formula & space group & case & method & computed band gap [eV] \\
\hline
Ge$_{3}$Se$_{4}$O$_{2}$ & P1, no. 1 & -1.2% biaxial strain in the (010) plane & HSE06 & 2.27 \\
Ti$_{2}$Nb$_{2}$IrCu & P4/mmm, no. 123 & - & HSE06 & 0.00 \\